Computed values

Compound; Space group; Theory; Result
BaY2CuO5; Pnma; HSE06+D3; unit cell volume (36 atoms) 474.8 Å³
hafnium zirconium oxide (HfZr3O8); Pm, #6; GGA-PBE; "volume of the conventional unit cell 145.3 Å³; number of formula units Z 1"
Ni-Ag compound Ni3Ag4; I4/mmm, #139; MACE-MPA-0 (machine-learned potential); volume of the unit cell (14 atoms) 209.8 Å³
LiTiPdAl; F-43m; SCAN; volume of the unit cell (Z = 4) 227.2 Å³
carbon tetrafluoride; I-42m, #121; r2SCAN+rVV10; "unit cell volume (Z = 2) 120.5 Å³; volume per atom 12.05 Å³"
Hf3Co2Cu; P4/mmm; HSE; cell volume (6 atoms) 95.28 Å³
vacancy-ordered double perovskite Rb2ZrCl6; Fm-3m; r²SCAN; conventional cell volume (Z = 4) 1066 Å³
LuAlSi2O7; C2/c, #15; r²SCAN; "volume of the unit cell 497.2 Å³; number of formula units Z 4; volume per atom 11.30 Å³"
zincblende SiGe; F-43m, #216; r²SCAN; "unit cell volume 171.3 Å³; number of atoms in the cell 8; volume per atom 21.41 Å³"
vanadium tungsten boride (VW5B3); Cm, #8; r²SCAN; "volume of the unit cell 431.3 Å³; number of formula units Z 4"
Pt-Ni-Al compound PtNiAl2; Fm-3m, #225; r²SCAN; "cell volume (Z = 4) 210.6 Å³; volume per atom 13.16 Å³"
magnesium tungsten sulfide (Mg3WS6); Fm-3m, #225; r²SCAN; unit cell volume (40 atoms) 859.7 Å³
MgGaSbTe; R3m, #160; r2SCAN+rVV10; "unit cell volume (hexagonal axes) 1321 Å³; number of atoms in the cell 48"
Li-Cu compound LiCu; R-3m, #166; GGA-PBE; "unit cell volume (hexagonal axes) 77.27 Å³; number of atoms in the cell 6"
Sr-Pt compound Sr4Pt; P2/m, #10; rev-vdW-DF2; "unit cell volume (5 atoms) 227.1 Å³; volume per atom 45.41 Å³"
cubic cesium germanium iodide; Pm-3m, #221; SevenNet-0+D3(BJ) (machine-learned potential); volume of the conventional unit cell (Z = 1) 203.4 Å³
Rh-Cu-Al compound Rh2CuAl3; P3m1, #156; GGA-PBEsol; unit cell volume (6 atoms) 83.53 Å³
K3RuH7; Fmm2; r²SCAN; volume of the unit cell (Z = 4) 599.3 Å³
Ta-V compound Ta4V3; P6/mmm, #191; r²SCAN; unit cell volume (Z = 1) 113.1 Å³
Sc6N; P-31m; r²SCAN; "volume of the unit cell 150.9 Å³; number of atoms in the cell 7; volume per atom 21.55 Å³"
Al4B6O15; R3, #146; r2SCAN+rVV10; "volume of the unit cell (hexagonal axes) 727.5 Å³; number of formula units Z 3"
SrMnSi2O6; I4/m, #87; r2SCAN+U; "unit cell volume 556.0 Å³; number of atoms in the cell 40; volume per atom 13.90 Å³"
tungsten; Cccm, #66; OFR2; "cell volume 194.0 Å³; number of atoms in the cell 12; volume per atom 16.16 Å³"
scandium ruthenium indium silicide (Sc2Ru5InSi2); P4/mbm, #127; r²SCAN; "cell volume 310.2 Å³; number of formula units Z 2"